First-principles data

WC gives Fe₄Ni₅ (I4/mmm) a net moment per formula unit of 14.25 μB.
r2SCAN predicts that Ru₃Be (P4/mmm) has a magnetic moment per formula unit of 0.00 μB.
r2SCAN gives CaCo₂Ni₃ (P6/mmm) a magnetic moment per formula unit of 5.59 μB.
r2SCAN gives BiRuO₄ (C2/c) a total spin moment per formula unit of 0.00 μB.